First-principles data

tetragonal CoRh4Zn2Ge (space group P4/mmm)
functional: r²SCAN
states at the Fermi level: 0.25 per eV per atom